DFT results

revTPSS run on MnZrB4 [Pbam, orthorhombic] finished: cell volume (24 atoms) = 208.8 Å³
DFT-PBEsol run on ZnPt2ScSr [F222, orthorhombic] finished: cell volume (Z = 4) = 413.5 Å³
DFT-r2SCAN run on Zn3Li [P6_3/mmc, hexagonal] finished: unit cell volume (Z = 2) = 110.3 Å³
DFT-PBEsol run on Ir2Mo5VZr4 [Amm2, orthorhombic] finished: unit-cell volume (Z = 2) = 411.6 Å³
DFT-PBEsol run on TlCsI3 [Pm-3m, cubic] finished: unit cell volume (Z = 1) = 232.9 Å³, volume per atom = 46.59 Å³
DFT-r2SCAN run on CoCr2B2 [Cmmm, orthorhombic] finished: cell volume (10 atoms) = 90.50 Å³, volume per atom = 9.050 Å³
DFT-PBEsol run on Co3ScB2 [P6/mmm, hexagonal] finished: cell volume = 59.53 Å³, number of formula units Z = 1, volume per atom = 9.922 Å³
r2SCAN+rVV10 run on C8H3Cl2FN2 [P2_1/c, monoclinic] finished: unit cell volume (Z = 4) = 768.6 Å³, volume per atom = 12.01 Å³
DFT-r2SCAN run on La6Ni6P16S [R3m] finished: unit-cell volume (hexagonal axes, 87 atoms) = 1590 Å³
r2SCAN+rVV10 run on SnCdO2 [P4mm, tetragonal] finished: unit cell volume = 66.56 Å³, number of formula units Z = 1
DFT-r2SCAN run on PdOsLu [P3m1, trigonal] finished: volume of the unit cell = 211.4 Å³, number of atoms in the cell = 12
r2SCAN+rVV10 run on Te2SO7 [Pmn21] finished: volume of the conventional unit cell = 284.8 Å³, number of atoms in the cell = 20
DFT (LDA) run on MgS [P6_3mc, hexagonal] finished: unit-cell volume = 175.6 Å³, number of formula units Z = 4
SevenNet-0 (machine-learned potential) run on Ba2TiRuO6 [P4/mmm] finished: conventional cell volume = 132.4 Å³, number of atoms in the cell = 10, volume per atom = 13.24 Å³
DFT-r2SCAN run on HfY2S5 [Pnma, orthorhombic] finished: unit cell volume (32 atoms) = 648.3 Å³
PET-OMAD-S+D3(BJ) (machine-learned potential) run on Ga4Te2SeS [R3m] finished: conventional cell volume (hexagonal axes) = 589.7 Å³, number of formula units Z = 3
r2SCAN+U+rVV10 run on Ni3Fe2(SeO3)6·2H2O [P-1, triclinic] finished: unit cell volume (Z = 1) = 414.1 Å³, volume per atom = 11.83 Å³
DFT-r2SCAN run on PbCdF6 [R-3, rhombohedral] (remark: doubtful: two programs disagree under PBEsol) finished: unit-cell volume (hexagonal axes, 24 atoms) = 374.5 Å³
DFT (LDA) run on AgNCO [Cmcm, orthorhombic] finished: volume of the conventional unit cell = 213.5 Å³, number of atoms in the cell = 16
RPBE run on Cr2N [P-31m, trigonal] finished: unit cell volume (Z = 3) = 91.17 Å³
DFT-r2SCAN run on PaCoRuSi2 [I-4m2] finished: unit cell volume = 154.6 Å³, number of atoms in the cell = 10
PET-OMat-S (machine-learned potential) run on Pd2Ga3 [P-3m1] finished: unit cell volume (5 atoms) = 85.00 Å³
WC run on Ag2Sc [I4/mmm, tetragonal] finished: volume of the unit cell (Z = 2) = 108.4 Å³
DFT-HSE06 run on RbCN [R3m, rhombohedral] finished: unit cell volume (hexagonal axes, 9 atoms) = 203.3 Å³